Within r²SCAN+U, KGdCoO3 (Cmcm) is found to have an avg. Bader charge (K) of 0.85 e, an avg. Bader charge (Gd) of 2.08 e, an avg. Bader charge (Co) of 1.16 e and an avg. Bader charge (O) of -1.36 e. Within r2SCAN meta-GGA, Bi3NF6 (Pbcm, no. 57) is found to have an avg. Bader charge (Bi) of 2.06 e, an avg. Bader charge (N) of -1.46 e and an avg. Bader charge (F) of -0.79 e. Cs2YZn3F12 (R-3m, no. 166) was studied in r2SCAN meta-GGA, where its avg. Bader charge (Cs) equals 0.95 e, its avg. Bader charge (Y) equals 2.39 e, its avg. Bader charge (Zn) equals 1.63 e and its avg. Bader charge (F) equals -0.76 e. Within r²SCAN+U, MnHfO4 (P2/c, no. 13) is found to have an avg. Bader charge (Mn) of 2.04 e, an avg. Bader charge (Hf) of 2.75 e and an avg. Bader charge (O) of -1.20 e. LaAu2Al (Pnma, no. 62) was studied in r2SCAN meta-GGA, where its avg. Bader charge (La) equals 1.59 e, its avg. Bader charge (Au) equals -1.50 e and its avg. Bader charge (Al) equals 1.42 e. KCrHfS4 (P2/m, no. 10) was studied in r2SCAN meta-GGA, where its avg. Bader charge (K) equals 0.84 e, its avg. Bader charge (Cr) equals 1.41 e, its avg. Bader charge (Hf) equals 2.28 e and its avg. Bader charge (S) equals -1.13 e. Within r²SCAN+U, MnSnO4 (I41md, no. 109) is found to have an avg. Bader charge (Mn) of 2.06 e, an avg. Bader charge (Sn) of 2.63 e and an avg. Bader charge (O) of -1.17 e. Within r²SCAN+U+rVV10, RbVBr5 (Imm2, no. 44) is found to have an avg. Bader charge (Rb) of 0.88 e, an avg. Bader charge (V) of 1.70 e and an avg. Bader charge (Br) of -0.51 e. Within r2SCAN meta-GGA, YPd4In8 (I4/mmm, no. 139) is found to have an avg. Bader charge (Y) of 1.60 e, an avg. Bader charge (Pd) of -0.71 e and an avg. Bader charge (In) of 0.15 e. Within r²SCAN+U+rVV10, VO(SeO3)·H2O (P-1) is found to have an avg. Bader charge (V) of 2.15 e, an avg. Bader charge (H) of 0.64 e, an avg. Bader charge (Se) of 2.13 e and an avg. Bader charge (O) of -1.11 e. Within r²SCAN+rVV10, Tl5PSe4Br2 (Amm2, no. 38) is found to have an avg. Bader charge (Tl) of 0.59 e, an avg. Bader charge (P) of 0.53 e, an avg. Bader charge (Se) of -0.53 e and an avg. Bader charge (Br) of -0.66 e. Within r2SCAN meta-GGA, LaAsO3 (P21/c, no. 14) is found to have an avg. Bader charge (La) of 2.22 e, an avg. Bader charge (As) of 1.72 e and an avg. Bader charge (O) of -1.31 e. Cs2BaP2O7 (P21/c) was studied in r2SCAN meta-GGA, where its avg. Bader charge (Cs) equals 0.89 e, its avg. Bader charge (Ba) equals 1.70 e, its avg. Bader charge (P) equals 3.84 e and its avg. Bader charge (O) equals -1.59 e. Within r²SCAN+rVV10, Ba2SiTe5 (Cm, no. 8) is found to have an avg. Bader charge (Ba) of 1.42 e, an avg. Bader charge (Si) of 0.78 e and an avg. Bader charge (Te) of -0.73 e. Yb6TeO12 (R-3, no. 148) was studied in r2SCAN meta-GGA, where its avg. Bader charge (Yb) equals 2.15 e, its avg. Bader charge (Te) equals 3.41 e and its avg. Bader charge (O) equals -1.36 e. Within r2SCAN meta-GGA, Sc8Te (I4/mmm, no. 139) is found to have an avg. Bader charge (Te) of -1.85 e. Within r2SCAN meta-GGA, YSc2Rh (Immm) is found to have an avg. Bader charge (Y) of 0.84 e, an avg. Bader charge (Sc) of 0.97 e and an avg. Bader charge (Rh) of -2.77 e. Within r2SCAN meta-GGA, Co5Ir (Cmmm, no. 65) is found to have an avg. Bader charge (Co) of 0.17 e and an avg. Bader charge (Ir) of -0.84 e. Ti2Ni9Sb (P4/mmm, no. 123) was studied in r2SCAN meta-GGA, where its avg. Bader charge (Ti) equals 1.46 e, its avg. Bader charge (Ni) equals -0.36 e and its avg. Bader charge (Sb) equals 0.28 e. Sc2ZnAl2 (P4/mbm) was studied in r2SCAN meta-GGA, where its avg. Bader charge (Sc) equals 1.39 e, its avg. Bader charge (Zn) equals -1.58 e and its avg. Bader charge (Al) equals -0.60 e.